Calculated properties

With r²SCAN+DMFT at 600 K with a fixed double counting, paramagnetic, we obtain for Ti2CrRh in Fm-3m (double counting: fixed, bands: r2scan, kelvin: 600) a DMFT bandgap Eg in the PM phase of 0.0 eV, a DMFT mass enhancement of 1.40, a DMFT electronic specific heat coefficient per formula unit of 15.8 mJ/(mol K²), a long-lived local magnetic moment (DMFT) of 0.66 Bohr magnetons and a DMFT instantaneous local magnetic moment of 1.966 Bohr magnetons. With r2SCAN meta-GGA, we obtain for Hf3BSe3 in P2_1/m a ρ × λ (worst axis) of 106 ×10⁻¹⁶ Ω m². Calculations on Cs2YAgBr6 in Fm-3m with HSE06+BSE yield an EB of the lowest-lying direct exciton of 1.093 eV and a real part of the complex refractive index at 589 nm with excitonic effects of 2.003. With r2SCAN meta-GGA, we obtain for U3CrSb5 in P63/mcm a magnitude of the spin contribution to the uranium magnetic moment in the presence of SOC of 2.29 Bohr magnetons, a magnitude of the spin contribution to the chromium magnetic moment in the presence of SOC of 3.57 Bohr magnetons, a magnitude of the spin contribution to the antimony magnetic moment in the presence of SOC of 0.13 Bohr magnetons and a total spin moment (SOC included) of 10.62 μB per formula unit. Calculations on tavorite-type LiMg(SO4)F with r²SCAN shifted to the HSE06 gap yield a long-wavelength limit of the optical refractive index n∞ of 1.53, a high-frequency dielectric constant ε∞ of 2.35, a refractive index at a wavelength of 589 nm of 1.54, a long-wavelength Δn of 0.014, an optical birefringence at 589 nm of 0.015 and an Abbe's number of 94. Calculations on CaLa2Po4 in P2/m with r2SCAN meta-GGA yield a mass per unit volume of 6.70 g/cc, an E_compound − E_competing phases of 45 meV/atom and an energy of cohesion of 4.20 eV/atom. Calculations on Sr2CaLaIr in P4/mmm with r2SCAN meta-GGA yield a CIELAB lightness L* of 76, a CIELAB a* of 8, a b* coordinate in CIELAB colour space of -2 and a chroma C* of 8. With r2SCAN meta-GGA, we obtain for Ra2PtCmO6 in Fm-3m a Ra 6d contribution to N(EF) in states per eV per Ra atom of 0.13, a Pt 5d contribution to N(EF) in states per eV per Pt atom of 2.73, a Fermi-level density of states projected onto Cm 6d orbitals (eV⁻¹ per Cm atom) of 0.043, a Fermi-level density of states projected onto Cm 5f orbitals (eV⁻¹ per Cm atom) of 1.75 and an O 2p contribution to N(EF) in states per eV per O atom of 0.82.